First-principles data

Calculations on Pt2Ga3 in No. 164 with DFT-r2SCAN yield a one-dimensional rms displacement of Pt atoms at 298 K of 0.085 Å and a one-dimensional rms displacement of Ga atoms at 298 K of 0.092 Å.

Calculations on NiWO4 in C2/m with r2SCAN+U yield a μ_0M_s of 0.31 T.

Calculations on electrons in InS in Pnnm with HSE06 with spin–orbit coupling yield a Seebeck coefficient at 300 K and a carrier concentration of 1e+18 cm⁻³ of -435 μV/K, a Seebeck coefficient at 300 K and a carrier concentration of 1e+19 cm⁻³ of -242 μV/K and a Seebeck coefficient at 300 K and a carrier concentration of 1e+20 cm⁻³ of -88 μV/K.

Calculations on Ti6ZnBi in No. 187 with DFT-r2SCAN yield a unit-cell parameter a of 5.824 Å and a lattice parameter c of 4.744 Å.

With DFT-r2SCAN, we obtain for Sc2Co3 in No. 71 a D(EF) of 0.61 per eV per atom.

Calculations on β-cuprous mercuric iodide with r2SCAN+rVV10 yield a basal-plane hole effective mass of 0.99 m₀ and a hole effective mass along c of 1.3 m₀.

Calculations on La12V6Sn in No. 148 with DFT-r2SCAN yield a net magnetic moment μ of 0.00 μ_B/atom.

Calculations on TaVO5 in No. 26 ((001) biaxial strain, ε = +4.5%) with DFT-HSE06 yield a calculated smallest direct gap of 2.866 eV.

With DFT-r2SCAN, we obtain for Hf2Ni5P3 in Cmc21 a V/N of 12.7 Å^3/atom.

Calculations on a Hf5Co4Zn(110) slab in No. 123 (4.4 Å thick) with HISS yield a calculated energy gap of 0.00 eV.

Calculations on Li2SbSe3 in No. 12 with DFT-r2SCAN yield an unscreened Drude plasma energy of 2.35 eV, a minimum Drude plasma frequency over polarization directions of 2.11 eV, a lowest plasmon excitation energy of 6.23 eV, a solar absorptivity of the opaque material of 70 %, a T_vis of a 10 nm film of 64 % and a hyperbolic bandwidth of 0.00 eV.

With DFT-r2SCAN, we obtain for SrIn2Ga in P4/nmm a Fermi-level DOS projected onto Sr 4d orbitals (per eV per Sr atom) of 0.34, a Fermi-level DOS projected onto In 5s orbitals (per eV per In atom) of 0.11, a Fermi-level DOS projected onto In 5p orbitals (per eV per In atom) of 0.31, a Fermi-level DOS projected onto Ga 4s orbitals (per eV per Ga atom) of 0.069 and a Fermi-level DOS projected onto Ga 4p orbitals (per eV per Ga atom) of 0.20.

Calculations on CrPd6Bi in No. 123 with DFT-r2SCAN yield a number of 6p electrons per bismuth atom in filled states of 2.9 and an occupied Bi 6p band center relative to the Fermi level of -4.60 eV.

With r2SCAN+U, we obtain for BaCrP2O7 in No. 2 an E_above_hull of 1 meV atom⁻¹ and a volumetric mass density of 4.15 g cm⁻³.

With r2SCAN with spin–orbit coupling, we obtain for C5H5BrClN in Pca21 an energy separation of the spin-split valence bands of 0.00 meV and a SOC-induced conduction-band spin splitting of 0.00 meV.

Calculations on the 119Sn Mössbauer effect in CsSnPO4 in No. 62 with DFT-r2SCAN yield a Sn isomer shift δ (vs. CaSnO3 or SnO2) of 3.08 mm/s, a Sn quadrupole splitting of 1.99 mm/s, a principal EFG component Vzz at the Sn site of -24.0 ×10²¹ V/m² and an EFG asymmetry (Sn) of 0.04.